Compound & Symmetry & Functional & Result \\
\hline
miguelromeroite (Mn$_{5}$(HAsO$_{4}$)$_{2}$(AsO$_{4}$)$_{2}$·4H$_{2}$O) & - & r2SCAN+U & mean net atomic charge of Mn from Bader analysis 1.60 e; mean net atomic charge of H from Bader analysis 0.64 e; mean net atomic charge of As from Bader analysis 2.83 e; mean net atomic charge of O from Bader analysis -1.29 e \\
Ti$_{5}$NbNi$_{4}$ & P4/mmm & r2SCAN & mean net atomic charge of Ti from Bader analysis 1.21 e; mean net atomic charge of Nb from Bader analysis -0.65 e; mean net atomic charge of Ni from Bader analysis -1.35 e \\
BaCaCuF7 & P21/c & r2SCAN & mean net atomic charge of Ba from Bader analysis 1.76 e; mean net atomic charge of Ca from Bader analysis 1.70 e; mean net atomic charge of Cu from Bader analysis 1.74 e; mean net atomic charge of F from Bader analysis -0.74 e \\
AsHSe$_{2}$ & P$\bar{1}$ & r2SCAN+rVV10 & mean net atomic charge of As from Bader analysis 0.56 e; mean net atomic charge of H from Bader analysis -0.05 e; mean net atomic charge of Se from Bader analysis -0.25 e \\
B$_{3}$N$_{3}$H$_{6}$Cl$_{6}$ & Pnma & r2SCAN+rVV10 & mean net atomic charge of B from Bader analysis 2.18 e; mean net atomic charge of N from Bader analysis -1.65 e; mean net atomic charge of H from Bader analysis 0.46 e; mean net atomic charge of Cl from Bader analysis -0.72 e \\
arsenic dioxide & P2$_{1}$/m & r2SCAN+rVV10 & mean net atomic charge of As from Bader analysis 2.40 e; mean net atomic charge of O from Bader analysis -1.20 e \\
BaSrAgAu & Amm2 & r2SCAN & mean net atomic charge of Ba from Bader analysis 1.15 e; mean net atomic charge of Sr from Bader analysis 1.32 e; mean net atomic charge of Ag from Bader analysis -1.04 e; mean net atomic charge of Au from Bader analysis -1.43 e \\
Zr$_{2}$Zn$_{2}$In & Cmmm & r2SCAN & mean net atomic charge of Zr from Bader analysis 1.18 e; mean net atomic charge of Zn from Bader analysis -0.76 e; mean net atomic charge of In from Bader analysis -0.83 e \\